Simulation summary

PBEsol+D3 run on demicheleite-(Cl) (BiSCl) finished: volume of the unit cell (12 atoms) = 287.1 Å³
PET-MAD-S 1.6 (machine-learned potential) run on TaPt3 [#69] finished: volume of the unit cell (Z = 4) = 250.0 Å³